DFT results

r2SCAN meta-GGA gives the (110) surface plane of zinc gallium oxide in Imma (a half-occupied layer of Ga termination above ZnGaO4, from the bulk band edges) a surface electron affinity of 4.29 eV.
r2SCAN+U+rVV10 predicts that the (0001) surface plane of Rb3V2Br9 in P63/mmc (Rb termination above 3 Br, from the bulk band edges) has a surface electron affinity of 5.07 eV.
r2SCAN meta-GGA predicts that the (31-1) surface plane of La2Ti3O9 in C2/m (La2O3 termination above Ti3O6, from the bulk band edges) has a surface electron affinity of 2.31 eV.